Calculated properties

Li3MnPtO6 (C2) | r²SCAN + SOC | mL(Mn) with the spin axis along [−0.83 0 1]: -0.027 μ_B | mL(Pt) with the spin axis along [−0.83 0 1]: 0.217 μ_B | mL(Mn) with the spin axis along [1 0 0.89]: -0.024 μ_B | mL(Pt) with the spin axis along [1 0 0.89]: 0.006 μ_B
V5Cr4 (I4/mmm) | r²SCAN | resistivity × MFP, worst axis: 11.3 ×10⁻¹⁶ Ω m²
CsPbLaF₆ (P3) | PBE0 (remark: without LO-TO splitting) | top zone-centre optical mode: 385 1/cm
Hf2TiPt4Sb4 (I-42m) | r²SCAN shifted to the HSE06 gap | ordinary-ray index of refraction at a wavelength of 589 nm: 5.94 | RI at 589 nm (along c): 5.15